Within r2SCAN, tetragonal CuIn2Se4 (I-4) is found to have an electrical resistivity of a square nanowire 8 nm wide at 300 K (r2SCAN, with any SOC correction) of 97.5 μΩ·cm, a Drude relaxation time at 300 K of 11.58 fs, a phonon contribution to the resistivity at 77 K from Ziman's formula with the r2SCAN functional and any spin-orbit coupling (SOC) correction of 14.02 μΩ·cm, a r2SCAN plasma frequency of 2.51 eV, a d ln ρe-ph/dT at T = 300 K (r2SCAN, SOC-corrected where applicable) of 0.346 % per K and a resistivity anisotropy ρ_max/ρ_min (r2SCAN, with any spin-orbit correction) of 1.07.
Within r2SCAN, CsCl-type YRh (spin-orbit: if heavy) is found to have an electrical resistivity of a square nanowire 8 nm wide at 300 K (r2SCAN, with any SOC correction) of 18.6 μΩ·cm.
Within r2SCAN, rhombohedral Ti3B4N (R-3m) (spin-orbit: if heavy) is found to have an electrical resistivity of a square nanowire 8 nm wide at 300 K (r2SCAN, with any SOC correction) of 31.6 μΩ·cm.
orthorhombic KAg3Al2 (Cmcm) was studied in r2SCAN, where its electrical resistivity of a square nanowire 8 nm wide at 300 K (r2SCAN, with any SOC correction) equals 29.4 μΩ·cm, its electron transport relaxation time τtr at 300 K (Drude model, r2SCAN, incl. any SOC correction) equals 20.2 fs, its phonon contribution to the resistivity at 77 K from Ziman's formula with the r2SCAN functional and any spin-orbit coupling (SOC) correction equals 4.74 μΩ·cm, its r²SCAN intraband plasma frequency with spin-orbit coupling correction, if any equals 2.86 eV, its d ln ρe-ph/dT at T = 300 K (r2SCAN, SOC-corrected where applicable) equals 0.368 % per K and its resistivity anisotropy ρ_max/ρ_min equals 8.48.